Crystal	Symmetry	Method	Remark	Result
BaInSn	P6_3mc	hybrid DFT (HSE06)	-	net magnetisation 0.00 μB per formula unit
FePdNi2	R3m	DFT-PBEsol	another spin order may be lower	magnetic moment per formula unit 4.21 μB
NbTcB2	Amm2	DFT (r2SCAN)	-	magnetic moment 0.00 μB per formula unit
(OF2)(PF5)	P1	r²SCANh	-	net magnetic moment 0.00 μB per formula unit
Co5Ag6Au	P3m1	DFT-PBE	another spin order may be lower	net magnetic moment 8.93 μB/formula unit
Li6O2(O2)	C2/m	DFT (r2SCAN)	-	total magnetic moment 0.00 μB per formula unit
MnRuIr4	P2/m	rev-vdW-DF2	another spin order may be lower	total spin moment 1.47 μB/formula unit
Hf2(CN2)N2	C2/m	r²SCAN+rVV10	-	magnetic moment 0.00 μB per formula unit
Eu3Ag3Sb4	I-43d	PBE+U	-	net moment per formula unit 0.00 μB
KNiMoO4F	C2/c	DFT (r2SCAN)	-	net magnetic moment 0.00 μB per formula unit
NaAgRuBr6	P-31c	r²SCAN+rVV10	-	net magnetisation 0.00 μB per formula unit
Co4Rh	I4/m	DFT-PBEsol	-	total magnetic moment per formula unit 7.53 μB